Calculated properties

Calculations on La3Y2LuSb3Bi3 (Cm) with DFT (PBEsol) yield a unit cell volume (Z = 2) of 758.4 Å³.
Calculations on NaNbO3 (sodium metaniobate) (Amm2) with DFT (PBE) yield a unit cell volume of 127.5 Å³ and a number of formula units Z of 2.
With PET-OMAD-S (machine-learned potential), we obtain for SnGe5 (P-4m2) a unit cell volume (Z = 2) of 295.9 Å³.
Calculations on AgH4WNS4 (I-4) with PET-OMAD-S+D3(BJ) (machine-learned potential) yield a unit cell volume of 331.0 Å³ and a number of atoms in the cell of 22.
Calculations on C10H12P2O4 (P-1) with HSE06+D3 yield a unit cell volume (28 atoms) of 302.6 Å³ and a volume per atom of 10.81 Å³.
With PET-OMAD-S (machine-learned potential), we obtain for NiB (nickel monoboride) (I41/amd) a unit cell volume of 125.7 Å³ and a number of atoms in the cell of 16.
With DFT (PBEsol), we obtain for V2MoZrN4 (P-6m2) a unit cell volume of 77.63 Å³, a number of formula units Z of 1 and a volume per atom of 9.704 Å³.
Calculations on IrPd3Ge4 (Pm) with r2SCAN meta-GGA yield a unit cell volume (8 atoms) of 127.8 Å³.